Calculated properties

compound; symmetry; system; method; remark; magnetization M [μ_B/atom]
hexagonal Fe17Zr2; P6_3/mmc, No. 194; -; r2SCAN; -; 2.22
high-temperature barium germanate; -; -; r2SCAN; -; 0.00
Ti3W; Cmcm; -; r2SCAN; -; 0.00
hexagonal AlFe2Y; P6_3/mmc, No. 194; -; r2SCAN; -; 0.00
CsBePuS3; P21/m; -; r2SCAN+rVV10; -; 0.83
tetragonal GaFe3Si2; P4/mmm, No. 123; -; r2SCAN; -; 0.00
rhombohedral Ta6CoZnCu8O24; R-3, No. 148; -; r2SCAN+U; -; 0.00
hexagonal Mn3Nb2Si; P6_3/mmc, No. 194; -; r2SCAN; the magnetic order is undecided; 0.00
trigonal GST-427; -; -; r2SCAN+rVV10; -; 0.00
orthorhombic PtFe3Mn4; Fmmm, No. 69; in the Mn4Fe3Ni lattice; r2SCAN; -; 1.69
tetragonal ZnPr2Si; P4/mmm, No. 123; -; LDA; -; 1.08
MnNi2Al; P4/mmm; -; EV93; -; 1.08